Simulation summary

When sodium titanium niobium sulfide (NaTi$_2$NbS$_6$) [No. 162] is calculated with r2SCAN+rVV10, the density is 3.22 g/cm³, the energy above competing phases is 48 meV/atom, the cohesive energy is 5.08 eV/atom and the states at Fermi level is 0.46 per eV per atom.
We ran r2SCAN on RaTe [Fm-3m] and found that its density is 6.13 g/cm³, its energy above competing phases is -299 meV/atom and its cohesive energy is 3.87 eV/atom.
We ran r2SCAN on titanium tin oxide (TiSnO$_4$) [No. 35] and found that its density is 5.65 g/cm³ and its cohesive energy is 5.79 eV/atom.
When potassium rhenium iodide (K$_2$ReI$_6$) [No. 14] is calculated with r2SCAN+rVV10, the density is 4.95 g/cm³, the energy above competing phases is -7 meV/atom and the cohesive energy is 2.86 eV/atom.